First-principles data

With r2SCAN+rVV10, we obtain for the (001) surface of MgHgSe2 (P-4m2) (remark: may be polar) a surface energy γ of 1.43 J m⁻².
With r2SCAN, we obtain for a delafossite AgNiO2(10-11) slab (R-3m) (terminated by a half-occupied layer of Ni over O) a surface energy γ of 1.43 J m⁻².
Calculations on a Ca5Sn2As6(100) slab (Pbam) with r2SCAN+rVV10 (remark: may be polar) yield a surface energy γ of 0.77 J m⁻².
Calculations on a MnNi2Al3(100) slab (P4/mmm) (terminated by a half-occupied layer of Al over MnNi2) with r2SCAN yield a surface energy γ of 2.23 J m⁻².
Calculations on a CuHg2BSe4(102) slab (I-42m) with r2SCAN yield a surface energy γ of 0.17 J m⁻².
Calculations on a hexagonal Laves phase ZrOs2(11-20) slab with r2SCAN yield a surface energy γ of 2.78 J m⁻².
Calculations on the (114) surface of ZrMn2Fe6 (I41/amd) with r2SCAN yield a surface energy γ of 2.12 J m⁻².
Calculations on an IrO2(100) slab (Pa-3) (terminated by O over Ir) with r2SCAN yield a surface energy γ of 2.14 J m⁻².
With r2SCAN, we obtain for the (010) surface of AlSb3O6 (Cmc21) a surface energy γ of 0.10 J m⁻².
Calculations on the (100) surface of LaRhSiN (P4/nmm) (5.9 Å film) with r2SCAN+SOC yield a surface energy γ of 1.72 J m⁻².
With HSE06, we obtain for the (100) surface of MgHfZn (P4/nmm) (8.0 Å film) (remark: doubtful: it includes the strain energy of another functional's geometry) a surface energy γ of 1.39 J m⁻².
Calculations on the (110) surface of In4AsP3 (Pmn21) with r2SCAN+rVV10 yield a surface energy γ of 0.73 J m⁻².
Calculations on a Cr2B3(111) slab (Cmcm) (ISPIN = 1) with LDA yield a surface energy γ of 2.64 J m⁻².
With r2SCAN, we obtain for a Nb2Mo(105) slab (I4/mmm) a surface energy γ of 2.65 J m⁻².
With SOGGA, we obtain for the (110) surface of CoB (I41/amd) (5.2 Å film) (remark: doubtful: it includes the strain energy of another functional's geometry) a surface energy γ of 2.77 J m⁻².
Calculations on a SrPdTeO6(11-20) slab (P312) (terminated by 2 O over O) with r2SCAN yield a surface energy γ of 1.54 J m⁻².
Calculations on a BaPt2O6(10-12) slab (P-31m) (terminated by a half-occupied layer of BaO2 over O) with r2SCAN yield a surface energy γ of 0.94 J m⁻².
With r2SCAN+SOC, we obtain for a SrIr2In2(100) slab (I4/mmm) (film thickness 4.5 Å) (remark: doubtful: it includes the strain energy of another functional's geometry) a surface energy γ of 1.05 J m⁻².
Calculations on a Li10Lu10O19(010) slab (C2) with r2SCAN yield a surface energy γ of 0.82 J m⁻².
Calculations on a Ba2BiScO6(100) slab (Fm-3m) with r2SCAN yield a surface energy γ of 1.11 J m⁻².
With r2SCAN, we obtain for a BaCaGdNbO6(100) slab (P222) a surface energy γ of 1.01 J m⁻².
Calculations on a CaAuAs(10-12) slab (P6_3/mmc) with r2SCAN+rVV10 yield a surface energy γ of 0.90 J m⁻².
Calculations on an Y2Zr2O7(001) slab (P-1) with r2SCAN yield a surface energy γ of 0.87 J m⁻².
With r2SCAN, we obtain for the (110) surface of Zr9S2 (I41/amd) (ending in 2 Zr over 2 Zr) a surface energy γ of 1.69 J m⁻².
With r2SCAN, we obtain for a CoTi2S4(31-1) slab (C2/m) a surface energy γ of 0.63 J m⁻².
Calculations on a Ti2SnO6(21-31) slab (P-31m) with r2SCAN+rVV10 yield a surface energy γ of 1.38 J m⁻².
With r2SCAN, we obtain for a ScHf2Sb(001) slab (I-4) a surface energy γ of 1.48 J m⁻².
Calculations on the (100) surface of MgZn7Se8 (F-43m) (ending in half a plane of Zn over 4 Se) with r2SCAN yield a surface energy γ of 0.57 J m⁻².
Calculations on the (110) surface of YGG (Y3Ga5O12) (terminated by a half-occupied layer of Ga over O) with r2SCAN yield a surface energy γ of 2.00 J m⁻².
Calculations on a Li2AgF4(001) slab (C2/c) with r2SCAN yield a surface energy γ of 0.31 J m⁻².
With r2SCAN, we obtain for a HgBeS2(101) slab (I-42d) (terminated by a half-occupied layer of S over Hg) a surface energy γ of 0.65 J m⁻².
Calculations on a ZrMoAl(100) slab (Amm2) with r2SCAN yield a surface energy γ of 2.02 J m⁻².